DFT results

| formula | space group | system | measured | theory | harmonic heat capacity at 298 K by r2SCAN [J/(mol K)] |
|---|---|---|---|---|---|
| TaB | I4_1/amd, No. 141 | - | TaB (CrB type, Cmcm): heat capacity 47.34 J/(mol K) | r2SCAN, harmonic, at constant volume | 37.4 |
| IrSi2 | Fm-3m, No. 225 | - | - | r2SCAN, harmonic, at constant volume | 66.3 |
| monoclinic Ga2O3 | - | - | heat capacity 91.8 J/(mol K) (298 K) | r2SCAN, harmonic, at constant volume | 91.0 |
| PbGa4O7 | C2/c | - | - | r2SCAN, harmonic, at constant volume | 228 |
| FeB2 | Pnma, No. 62 | - | - | r2SCAN, harmonic, at constant volume | 47.1 |
| Pd8Te | I4/mmm | - | - | r2SCAN, harmonic, at constant volume | 216.9 |
| V3Ru5CuGe | R3m, No. 160 | element: Ge | - | r2SCAN, harmonic, at constant volume | 230 |
| LiPd | P-6m2, No. 187 | - | - | r2SCAN, harmonic, at constant volume | 44.0 |
| BiGa2Se4 | P4/nnc, No. 126 | - | - | r2SCAN+rVV10, harmonic, at constant volume | 165.9 |
| orthorhombic-I HfO2 | - | - | HfO2 (phase not stated): heat capacity 60.3 J/(mol K) (298 K) | r2SCAN, harmonic, at constant volume | 56.4 |
| BiSb3Se6 | P21/m | - | - | r2SCAN+rVV10, harmonic, at constant volume | 243 |
| Zr2GaN | P63/mmc | element: Ga | - | r2SCAN, harmonic, at constant volume | 86.4 |